AcRhO3 (Pm-3m) | r2SCAN | first-step O2 uptake by mass: 2.9 %